Calculations on GeS (100) [Pnma] on RbSmO<sub>2</sub> (10-11) [R-3m] with r2SCAN+rVV10 yield an interfacial work of separation of 0.456 J m-2, a shortest distance across the interface of 1.82 Å and an interface dipole of 2.74 eV.